Computed values

When tetragonal Ba2Ag3InGe4 (space group P-4m2, no. 115) is calculated with r2SCAN meta-GGA, the unit cell volume (10 atoms) is 237.5 Å³.
We ran r2SCAN meta-GGA on BaNiZnAl2 (space group I4mm) and found that its unit cell volume is 213.0 Å³, its number of formula units Z is 2 and its volume per atom is 21.30 Å³.
When trigonal Mg2CdO3 (space group P-3m1, no. 164) is calculated with MACE-MPA-0 (machine-learned potential), the unit cell volume is 65.65 Å³, the number of atoms in the cell is 6 and the volume per atom is 10.94 Å³.
When triclinic C24H30N6O6S2 (space group P-1, no. 2) is calculated with r2SCAN+rVV10, the unit cell volume is 629.7 Å³, the number of formula units Z is 1 and the volume per atom is 9.260 Å³.